Simulation summary

HfPt2Zn2 (Fddd) by DFT-r2SCAN → DOS at the Fermi level (SOC included) 0.16 per eV per atom, E_coh (SOC) 4.60 eV per atom
Mn2SbAs (P-6m2) by DFT-r2SCAN → DOS at the Fermi level (SOC included) 0.44 per eV per atom
PdPt5Te12 (C2/m) by r2SCAN+rVV10 → DOS at the Fermi level (SOC included) 0.39 per eV per atom
LaPt2B2C (I4/mmm) by DFT-r2SCAN → DOS at the Fermi level (SOC included) 0.33 per eV per atom, E_coh (SOC) 6.40 eV per atom